Computed values

1. intermetallic La4Ir2Pt (I-42d): r2SCAN 5d orbital population per Pt atom (occupied states) 9.0, DOS-weighted average of E − EF over occupied Pt 5d states -3.55 eV
2. C6H8Br2HgN2 (P-1): r2SCAN+rVV10 2p orbital population per C atom (occupied states) 2.8, VBM-referenced center of mass of the occupied C 2p partial DOS -4.87 eV, 4p orbital population per Br atom (occupied states) 5.5, VBM-referenced center of mass of the occupied Br 4p partial DOS -1.48 eV
3. intermetallic ScZrZn (I4mm): r2SCAN 3d orbital population per Sc atom (occupied states) 1.9, DOS-weighted average of E − EF over occupied Sc 3d states -1.05 eV, 4d orbital population per Zr atom (occupied states) 3.4, DOS-weighted average of E − EF over occupied Zr 4d states -1.15 eV, 3d orbital population per Zn atom (occupied states) 9.9, DOS-weighted average of E − EF over occupied Zn 3d states -7.19 eV
4. chromium tin molybdenum oxide CrSnMoO6 (P4_2nm): r2SCAN+U 3d orbital population per Cr atom (occupied states) 4.0, VBM-referenced center of mass of the occupied Cr 3d partial DOS -2.30 eV, 5s orbital population per Sn atom (occupied states) 0.6, VBM-referenced center of mass of the occupied Sn 5s partial DOS -7.24 eV, 5p orbital population per Sn atom (occupied states) 0.8, VBM-referenced center of mass of the occupied Sn 5p partial DOS -5.08 eV